First-principles data

Compound, Space group, Method, Result
rhombohedral BiAlO3, R3c, r2SCAN, electron DOS effective mass 0.82 m_0; NC (300 K) 1.9e+19 cm⁻³; spacing of the two lowest CBs 1.91 eV; hole effective mass mp* 2.8 m_0; valence-band density-of-states effective mass 9.1 m_0; hole effective density of states (Nv) at 300 K 6.9e+20 cm⁻³
monoclinic K2MnZr2Se6, C2/m, r²SCAN+rVV10, electron DOS effective mass 2.4 m_0; NC (300 K) 9.5e+19 cm⁻³; separation between the lowest conduction band and the next one of the same spin 0.00 eV; hole effective mass mp* 3.1 m_0; valence-band density-of-states effective mass 8.3 m_0; hole effective density of states (Nv) at 300 K 6e+20 cm⁻³
Sr4Rh2ZrO9, P321, r2SCAN, electron DOS effective mass 15 m_0; NC (300 K) 1.5e+21 cm⁻³; spacing of the two lowest CBs 0.00 eV; hole effective mass mp* 23 m_0; valence-band density-of-states effective mass 18 m_0; hole effective density of states (Nv) at 300 K 1.9e+21 cm⁻³
orthorhombic CsBaMoF6, Imma, r²SCAN+U, electron DOS effective mass 1.0 m_0; NC (300 K) 2.6e+19 cm⁻³; separation between the lowest conduction band and the next one of the same spin 0.89 eV; spin splitting between the conduction band edges 0.65 eV; valence-band density-of-states effective mass 21 m_0; hole effective density of states (Nv) at 300 K 2.5e+21 cm⁻³